{"compound": "Ti3CN2", "space_group": "C2/m, no. 12", "method": "r2SCAN", "electrical resistivity due to phonon scattering at 300 K in the direction of highest conductivity, calculated with r²SCAN [μΩ cm]": 14.29}
{"compound": "V4CrOs", "space_group": "Cmmm, no. 65", "method": "r2SCAN", "electrical resistivity due to phonon scattering at 300 K in the direction of highest conductivity, calculated with r²SCAN [μΩ cm]": 5.75}
{"compound": "Mg4Zr3N7", "space_group": "R3, no. 146", "method": "r2SCAN", "electrical resistivity due to phonon scattering at 300 K in the direction of highest conductivity, calculated with r²SCAN [μΩ cm]": 63.16, "r2SCAN electrical resistivity anisotropy ratio (max/min)": 1.03, "phonon-limited resistivity at 77 K from the Ziman formula (r2SCAN) [μΩ cm]": 3.55, "temperature coefficient of the phonon-limited resistivity at 300 K [% per K]": 0.476, "electron transport lifetime τtr at 300 K (Drude model, r2SCAN) [fs]": 18.6, "r2SCAN plasma frequency [eV]": 2.03}
{"compound": "La2Rh", "space_group": "Pnma", "method": "r2SCAN", "electrical resistivity due to phonon scattering at 300 K in the direction of highest conductivity, calculated with r²SCAN [μΩ cm]": 92.85, "r2SCAN electrical resistivity anisotropy ratio (max/min)": 1.27, "phonon-limited resistivity at 77 K from the Ziman formula (r2SCAN) [μΩ cm]": 24.33, "phonon-limited temperature coefficient of resistivity α (r2SCAN, 300 K) [% per K]": 0.340, "electron transport lifetime τtr at 300 K (Drude model, r2SCAN) [fs]": 5.6, "r2SCAN plasma frequency [eV]": 2.85}
{"compound": "MgHfTaN3", "space_group": "P-6m2, no. 187", "method": "r2SCAN", "electrical resistivity due to phonon scattering at 300 K in the direction of highest conductivity, calculated with r²SCAN [μΩ cm]": 53.94, "r2SCAN electrical resistivity anisotropy ratio (max/min)": 9.82, "phonon-limited resistivity at 77 K from the Ziman formula (r2SCAN) [μΩ cm]": 9.53, "phonon-limited temperature coefficient of resistivity α (r2SCAN, 300 K) [% per K]": 0.414, "Drude scattering time τ at 300 K [fs]": 7.9, "r2SCAN plasma frequency [eV]": 2.84}